compound	symmetry	system	method	remark	result
Cs2MnF5	P4/mmm	+1.5% equibiaxial strain in (001), other strain components zero	GGA-PBEsol	not the ground state	nearest-neighbor distance averaged over all atoms 2.215 Å; shortest Mn–X distance (X in the first shell) 1.864 Å; distance from manganese to the furthest atom in its first coordination sphere 1.864 Å
Cu2SnP2	P-3m1	(10-11) facet, film 8.8 angstroms in thickness	r2SCAN meta-GGA	-	nearest-neighbor distance averaged over all atoms 2.373 Å; geometric slab thickness excluding atomic radii 6.627 Å; minimum atomic pair distance r_min 2.262 Å
PdAg	P-6m2	(11-20) facet, film 7.0 angstroms in thickness	r2SCAN meta-GGA	-	nearest-neighbor distance averaged over all atoms 2.717 Å; geometric slab thickness excluding atomic radii 5.627 Å; minimum atomic pair distance r_min 2.635 Å
CaAg2Zn2	I4/mmm	(100) facet, film 8.2 angstroms in thickness	r2SCAN meta-GGA	-	nearest-neighbor distance averaged over all atoms 2.710 Å; geometric slab thickness excluding atomic radii 6.832 Å; minimum atomic pair distance r_min 2.526 Å
BiAsSb2S3Te3	Pm	lattice fixed to that of ScBiSb2S3Te3	r2SCAN+D3(BJ)	-	nearest-neighbor distance averaged over all atoms 2.695 Å; ⟨d_NN⟩ (As site, 6-fold coordination) 2.815 Å
MgV2S4	Fd-3m	UUDD spin arrangement	GGA-PBEsol	-	nearest-neighbor distance averaged over all atoms 2.403 Å
NbRhSn half-Heusler	-	+1.5% [111] uniaxial strain, lateral dimensions fixed	r2SCAN meta-GGA	-	nearest-neighbor distance averaged over all atoms 2.677 Å; shortest Rh–X distance (X in the first shell) 2.674 Å; distance from rhodium to the furthest atom in its first coordination sphere 2.714 Å
La3NOS2	C2/m	shear strain of +1.5% between the [100] and [010] directions	r2SCAN meta-GGA	-	nearest-neighbor distance averaged over all atoms 2.507 Å; shortest La–X distance (X in the first shell) 2.262 Å; distance from lanthanum to the furthest atom in its first coordination sphere 2.485 Å